Q: What does r2SCAN give for the 193Ir Mössbauer spectrum of Sc2Ir3Ga9 (Cmcm)?
A: The mean IS (vs. metallic Ir) is -0.23 mm/s.

Task: estimate the r2SCAN result for the 193Ir Mössbauer resonance in La$_{3}$Ir$_{7}$Cu$_{2}$ (R$\bar{3}$m, #166).
Answer: mean IS (vs. metallic Ir) 1.04 mm/s

Task: estimate the r2SCAN result for the 193Ir Mössbauer resonance in W$_{2}$RhIr$_{9}$ (P4/mmm, #123).
Answer: mean IS (vs. metallic Ir) 0.36 mm/s

Q: What does r2SCAN give for the 193Ir Mössbauer resonance in Sc$_{3}$Ir$_{6}$Si$_{5}$ (Pmmn, #59)?
A: The mean IS (vs. metallic Ir) is 0.11 mm/s.

Task: estimate the r2SCAN result for the 193Ir Mössbauer resonance in Nb$_{2}$Co$_{3}$Ir$_{3}$ (Pmmm, #47).
Answer: mean IS (vs. metallic Ir) 1.12 mm/s

Task: estimate the r2SCAN result for the 193Ir Mössbauer resonance in V$_{3}$Ir$_{4}$Zn (P4/mmm, #123).
Answer: mean IS (vs. metallic Ir) 0.96 mm/s